GaScAc2O6 in Fm-3m by DFT-HSE06 => calculated VBM–CBM gap 5.18 eV
Zn2Cu in Pnma by DFT-r2SCAN => calculated VBM–CBM gap 0.00 eV
MoSnKF6 in P3 by DFT-HSE06 => calculated VBM–CBM gap 4.08 eV
BaSrScSbO6 in Cm by M11 => calculated VBM–CBM gap 11.31 eV
BiTb3Na4S8 in R-3m by DFT-HSE06 (remark: 4f levels left out) => calculated VBM–CBM gap 3.12 eV
MnCuO2 in P-1 by TPSSh => calculated VBM–CBM gap 1.65 eV
MoVO2 in R-3m by DFT-r2SCAN => calculated VBM–CBM gap 0.00 eV
RbAg3ZrSe4 in P-43m by DFT-HSE06 => calculated VBM–CBM gap 2.11 eV
Sn4La3Ba2 in P21/c by DFT-r2SCAN => calculated VBM–CBM gap 0.00 eV
Pd3As in P42/n by DFT-HSE06 => calculated VBM–CBM gap 0.00 eV
Gd2(SO4)3 in R-3c by DFT-HSE06 => calculated VBM–CBM gap 7.62 eV
ordered Hf0.5Ti0.5C(100) surface in Pmmn, 9.5 Å slab by DFT-r2SCAN => calculated VBM–CBM gap 0.00 eV
Y3SbS2 in Immm by HSEsol => calculated VBM–CBM gap 0.00 eV
Ru2VNbSb2 in Pm by DFT-HSE06 => calculated VBM–CBM gap 1.01 eV
PdEuSi3 in I4mm by DFT-r2SCAN => calculated VBM–CBM gap 0.00 eV
PtMoSi in Pnma by DFT-r2SCAN => calculated VBM–CBM gap 0.00 eV